Calculated properties

SrPbSe2 (strontium lead selenide) (space group I41/amd) / r2SCAN+rVV10 / total magnetic moment: 0.00 μB per formula unit
CoPt2Pd (space group P4/mmm) / PBEsol / total magnetic moment: 2.94 μB per formula unit
Na3YBr6 (space group P21/c) / r2SCAN / total magnetic moment: 0.00 μB per formula unit
NbMn4Al (space group F-43m) / r2SCAN / total magnetic moment: 0.00 μB per formula unit
Hf2ZrMoO8 (space group Amm2) / TPSS (remark: another spin order may be lower) / total magnetic moment: 2.00 μB per formula unit
KTh2N3 (potassium thorium nitride) (space group P-3m1) / r2SCAN / total magnetic moment: 0.00 μB per formula unit
Ba6Bi7O21 (barium bismuth oxide) (space group R-3) / r2SCAN / total magnetic moment: 0.00 μB per formula unit
CdCo2F6 (cadmium cobalt fluoride) (space group P-31m) / r2SCAN+rVV10 (remark: other calculations of this phase find no net moment) / total magnetic moment: 6.00 μB per formula unit
BaPb2P2 (barium lead phosphide) (space group P-3m1) / r2SCAN+rVV10 / total magnetic moment: 0.00 μB per formula unit
ScHfB4 (scandium hafnium boride) (space group Immm) / PBEsol / total magnetic moment: 0.00 μB per formula unit
Mn2PdPt (space group I4/mmm) / r2SCAN / total magnetic moment: 0.00 μB per formula unit
KNp2Te6 (potassium neptunium telluride) (space group Immm) / r2SCAN (remark: another spin order may be lower) / total magnetic moment: 7.00 μB per formula unit
perovskite InCrO3 / vdW-DF2 (remark: not the ground state) / total magnetic moment: 3.0 μB per formula unit
Al35MoN36 (space group P3m1) / HSEsol (remark: the magnetic order is undecided) / total magnetic moment: 1.00 μB per formula unit
β-tellurium monoiodide / r2SCAN+rVV10 / total magnetic moment: 0.00 μB per formula unit
FePdMn2N (iron palladium manganese nitride) (space group P4/mmm) / TM (remark: another spin order may be lower) / total magnetic moment: 9.96 μB per formula unit
intermetallic La2Rh (space group R-3m) / r2SCAN (remark: the magnetic order is undecided) / total magnetic moment: 0.41 μB per formula unit
L12 titanium trialuminide / r2SCAN / total magnetic moment: 0.00 μB per formula unit
Fr2KPdF6 (francium potassium palladium fluoride) (space group I4/mmm) / r2SCAN / total magnetic moment: 0.00 μB per formula unit
Sr3O(O2)2 (space group I4/mmm) / r2SCAN / total magnetic moment: 0.00 μB per formula unit
La4MnOS6 (space group P63mc) / r2SCAN / total magnetic moment: 0.00 μB per formula unit
YBeSi (yttrium beryllium silicide) (space group I41md) / r2SCAN / total magnetic moment: 0.00 μB per formula unit
intermetallic Cr6Ru (space group R-3) / r2SCAN / total magnetic moment: 0.00 μB per formula unit
Li2CuO3 (lithium copper oxide) (space group C2/m) / r2SCAN / total magnetic moment: 0.00 μB per formula unit